Computed values

With r²SCAN, we obtain for tetragonal AsCa$_{2}$Ge$_{3}$Ni$_{4}$ (P4mm) a C11 of 181 GPa, a C12 of 40.5 GPa, a C13 of 71.6 GPa, a C33 of 149 GPa, a C44 of 48.3 GPa and a C66 of 29.6 GPa. With r²SCAN, we obtain for monoclinic Hf$_{4}$N$_{8}$Zr$_{3}$ (C2/m) a C46 of 0.2 GPa. With r2SCAN+rVV10 and r2SCAN, we obtain for trigonal Br$_{7}$Nb$_{3}$S (P3m1) a C11 of 107 GPa, a C12 of 29.9 GPa, a C13 of 9.9 GPa, a C33 of 36.2 GPa, a C44 of 8.8 GPa and a C14 of 2.2 GPa. With r2SCAN+U, we obtain for FeTaO4 (P2/c) a C46 of 1.7 GPa. With r²SCAN, we obtain for triclinic PdS$_{4}$V$_{2}$ (P$\bar{1}$) a C24 of 15.1 GPa, a C25 of 7.4 GPa, a C26 of -14.9 GPa, a C34 of 19.7 GPa, a C35 of 22.3 GPa and a C36 of -0.3 GPa. Calculations on Ba2MnP2 (Ibam) with r2SCAN+rVV10 yield a C44 of 14.6 GPa, a C55 of 23.7 GPa and a C66 of 16.9 GPa. With r²SCAN, we obtain for Zr2NiAs (P21/m) a C44 of 103 GPa, a C55 of 71.4 GPa, a C66 of 91.8 GPa, a C15 of -5.0 GPa, a C25 of 1.7 GPa and a C35 of -11.7 GPa. Calculations on orthorhombic Cu$_{3}$FeHf$_{4}$ (Pmmm) with r²SCAN yield a C11 of 195 GPa, a C12 of 110 GPa, a C13 of 107 GPa, a C22 of 202 GPa, a C23 of 98.1 GPa and a C33 of 209 GPa. With r2SCAN+U, we obtain for NaFe(AsO4)F (C2/c) a C44 of 29.3 GPa, a C55 of 63.6 GPa, a C66 of 47.0 GPa, a C15 of 25.3 GPa, a C25 of 3.8 GPa and a C35 of -3.4 GPa. Calculations on orthorhombic CuPd$_{5}$Sc$_{6}$ (Immm) with r²SCAN yield a C44 of 44.9 GPa, a C55 of 30.7 GPa and a C66 of 45.2 GPa. With r²SCAN, we obtain for monoclinic Ba$_{3}$Ca$_{2}$N$_{6}$Si$_{2}$ (C2/c) a C11 of 164 GPa, a C12 of 70.6 GPa, a C13 of 45.0 GPa, a C22 of 108 GPa, a C23 of 57.9 GPa and a C33 of 138 GPa. With r²SCAN, we obtain for tetragonal AuCu$_{2}$PtTi$_{2}$Zn$_{2}$ (P$\bar{4}$m2) a C11 of 239 GPa, a C12 of 85.4 GPa, a C13 of 156 GPa, a C33 of 168 GPa, a C44 of 74.8 GPa and a C66 of 10.0 GPa. With r²SCAN, we obtain for Ga3Al8 (C2/m) a C46 of 0.7 GPa. Calculations on AgIn4AlSe8 (P-42m) with r2SCAN+rVV10 and r2SCAN yield a C11 of 50.9 GPa, a C12 of 31.7 GPa, a C13 of 25.7 GPa, a C33 of 40.8 GPa, a C44 of 18.7 GPa and a C66 of 26.7 GPa. With r²SCAN, we obtain for CrP4 (C2/c) a C11 of 299 GPa, a C12 of 72.4 GPa, a C13 of 24.2 GPa, a C22 of 256 GPa, a C23 of -6.9 GPa and a C33 of 200 GPa. With r2SCAN+rVV10, we obtain for monoclinic C$_{16}$H$_{16}$I$_{2}$O$_{14}$Zn$_{2}$ (C2) a C11 of 37.3 GPa, a C12 of 13.1 GPa, a C13 of 21.2 GPa, a C22 of 25.0 GPa, a C23 of 13.0 GPa and a C33 of 44.4 GPa.